Simulation summary

| Compound | Symmetry | Theory | Result |
|---|---|---|---|
| Ga1 La1 Pt1 | P-6m2, no. 187 | r²SCAN | dNN(Pt–Ga) 2.56 Å; dNN(La–Pt) 3.26 Å |
| bradleyite (Na3Mg(CO3)(PO4)) | - | r²SCAN | dNN(C–O) 1.28 Å; dNN(P–O) 1.53 Å; dNN(Mg–O) 2.01 Å; dNN(Na–O) 2.30 Å |
| Ir3GaAl2 | P4/mmm | r²SCAN | dNN(Ir–Al) 2.60 Å; dNN(Ir–Ga) 2.61 Å |
| Ca1 Fe1 La2 Mg1 | P4/mmm, no. 123 | r²SCAN | dNN(La–Fe) 2.69 Å; dNN(Mg–Fe) 2.70 Å; dNN(Ca–Mg) 3.80 Å |
| Co1 Nb1 Pt1 Rh1 | Pmmm, no. 47 | r²SCAN | dNN(Co–Pt) 2.69 Å; dNN(Nb–Rh) 2.69 Å |
| Fe8 Y1 Zr3 | R3m, no. 160 | r²SCAN | distance between nearest iron atoms 2.51 Å; dNN(Zr–Fe) 2.93 Å; dNN(Y–Fe) 2.97 Å |
| Ni1 O6 Sc1 Sr3 | C2/c, no. 15 | r2SCAN+U | dNN(Ni–O) 1.91 Å; dNN(Sc–O) 2.09 Å; dNN(Sr–O) 2.45 Å |
| Cs2 O8 P2 Zr1 | P-3m1, no. 164 | r²SCAN | dNN(P–O) 1.51 Å; dNN(Zr–O) 2.08 Å; dNN(Cs–O) 3.00 Å |
| Au2 La6 N1 O1 | P2_1/c, no. 14 | r2SCAN+rVV10 | dNN(La–N) 2.57 Å; dNN(La–O) 2.61 Å; dNN(La–Au) 3.05 Å |
| Y4Rh3Ga16 | P4/mmm | r²SCAN | dNN(Rh–Ga) 2.48 Å; distance between nearest gallium atoms 2.58 Å; dNN(Y–Ga) 3.00 Å |
| O6 P2 Pb1 | P2_1/c, no. 14 | r²SCAN | dNN(P–O) 1.49 Å; dNN(Pb–O) 2.43 Å |
| Ni1 Pt8 | I4/mmm, no. 139 | r²SCAN | distance between nearest platinum atoms 2.70 Å; dNN(Ni–Pt) 2.73 Å |
| Br4 Cl2 K2 Pd1 | C2/m, no. 12 | r2SCAN+rVV10 | dNN(Pd–Cl) 2.33 Å; dNN(Pd–Br) 2.48 Å; dNN(K–Cl) 3.18 Å |
| Br8 Ca1 Mg3 | R-3m, no. 166 | r2SCAN+rVV10 | dNN(Mg–Br) 2.68 Å; dNN(Ca–Br) 2.84 Å |
| Ag1 Sc4 Zn3 | R-3m, no. 166 | r²SCAN | dNN(Sc–Zn) 2.86 Å; dNN(Sc–Ag) 2.92 Å |
| Mg1 P1 Ru1 | P4/nmm, no. 129 | r²SCAN | dNN(Ru–P) 2.37 Å; dNN(Mg–P) 2.59 Å |
| BaSn5 | P6/mmm | r²SCAN | distance between nearest tin atoms 2.94 Å; dNN(Ba–Sn) 3.62 Å |
| As1 Ga1 Sb1 Sr2 | P2_1/m, no. 11 | r2SCAN+rVV10 | dNN(Ga–As) 2.37 Å; dNN(Ga–Sb) 2.70 Å; dNN(Sr–As) 2.99 Å |
| In2 K3 O6 Sc1 | C2/m, no. 12 | r²SCAN | dNN(Sc–O) 2.16 Å; dNN(In–O) 2.22 Å; dNN(K–O) 2.69 Å |
| Co2 Te1 Y5 | I4/mcm, no. 140 | r²SCAN | dNN(Y–Co) 2.88 Å; dNN(Y–Te) 3.30 Å |
| Al4 Ir1 Ni1 Rh2 | R-3m, no. 166 | r²SCAN | dNN(Rh–Al) 2.52 Å; dNN(Ni–Al) 2.54 Å; dNN(Ir–Al) 2.58 Å |
| Ba1 Cs2 O6 Se2 | R-3m, no. 166 | r²SCAN | dNN(Se–O) 1.70 Å; dNN(Ba–O) 2.69 Å; dNN(Cs–O) 3.25 Å |
| SrSi23 | Pm-3n | r²SCAN | distance between nearest silicon atoms 2.32 Å; dNN(Sr–Si) 3.26 Å |
| Ni14 Ta1 Ti1 | P4/mmm, no. 123 | r²SCAN | distance between nearest nickel atoms 2.46 Å; dNN(Ta–Ni) 2.51 Å; dNN(Ti–Ni) 2.51 Å |